rhombohedral antimony(0001) on cubic mercuric fluoride (111)
functional: r2SCAN+rVV10
shortest distance across: 2.02 Å
interface dipole: -1.43 eV

R-3m B(10-11) on Fm-3m PbSe(111)
functional: r2SCAN+rVV10
shortest distance across: 2.04 Å

I4/mmm ZrH2(101) on P-3m1 Ba5Ta4O15(0001)
functional: r2SCAN+rVV10
shortest distance across: 2.87 Å
interface dipole: 1.51 eV

tetragonal niobium tetratelluride (110) on tetragonal Cu2CdSnTe4(101)
functional: r2SCAN+rVV10
shortest distance across: 2.86 Å
interface dipole: -0.97 eV

I4/mmm TiAl3(001) on Fm-3m BaO(100)
functional: r2SCAN+rVV10
shortest distance across: 1.91 Å
interface dipole: 3.37 eV

cubic thorium(110) on tetragonal InGaSb2(112) [zincblende (110)]
functional: r2SCAN+rVV10
shortest distance across: 2.90 Å
interface dipole: -1.20 eV

tetragonal SrGa4(112) on rhombohedral NaScO2(10-14)
functional: r2SCAN+rVV10
shortest distance across: 2.05 Å
interface dipole: 1.78 eV

orthorhombic Ag3Sn(100) on monoclinic Cu2SiSe3(010)
functional: r2SCAN+rVV10
shortest distance across: 2.46 Å
interface dipole: -0.366 eV

tetragonal KInTe2(211) on orthorhombic disilicon dinitride oxide (100)
functional: r2SCAN+rVV10
shortest distance across: 2.03 Å

tetragonal Nb3Si2(111) on cubic barium magnesium tungstate (111)
functional: r2SCAN+rVV10
shortest distance across: 1.81 Å
interface dipole: 2.76 eV

Im-3m Li(110) on P21/m PbTi3O7(001)
functional: r2SCAN+rVV10
shortest distance across: 1.76 Å
interface dipole: -0.331 eV

Fm-3m Cu(100) on Pbca HfO2(010)
functional: r2SCAN+rVV10
shortest distance across: 1.92 Å
interface dipole: 0.110 eV

orthorhombic Ag3Sn(100) on orthorhombic gadolinium scandate (001)
functional: r2SCAN+rVV10
shortest distance across: 2.18 Å
interface dipole: 0.93 eV

P63/mmc Tb(0001) on R-3m KLaO2(0001)
functional: r2SCAN+rVV10
shortest distance across: 4.36 Å
interface dipole: 1.53 eV

Fm-3m MgO(100) on Fd-3m C(111)
functional: r2SCAN+rVV10
shortest distance across: 1.48 Å

orthorhombic titanium monosilicide (110) on cubic cobalt triantimonide (110)
functional: r2SCAN+rVV10
shortest distance across: 2.21 Å

orthorhombic ScAlN2(110) [wurtzite (10-10)] on trigonal silica(10-11), fit 2
functional: r2SCAN+rVV10
shortest distance across: 1.71 Å

cubic aluminum antimonide (100) on cubic cadmium selenide (100), fit 3
functional: r2SCAN+rVV10
shortest distance across: 2.51 Å

tetragonal yttrium disilicide (103) on orthorhombic V2MoO8(100)
functional: r2SCAN+rVV10
shortest distance across: 1.64 Å
interface dipole: -2.01 eV

orthorhombic dinickel silicide (001) on orthorhombic potassium sulfate (010)
functional: r2SCAN+rVV10
shortest distance across: 2.05 Å
interface dipole: 1.96 eV

cubic SrHg(110) on cubic SiGe(110), fit 2
functional: r2SCAN+rVV10
shortest distance across: 2.76 Å
interface dipole: -2.09 eV

tetragonal titanium trialuminide (101) on hexagonal BaTiSi3O9(11-20)
functional: r2SCAN+rVV10
shortest distance across: 1.82 Å
interface dipole: -0.211 eV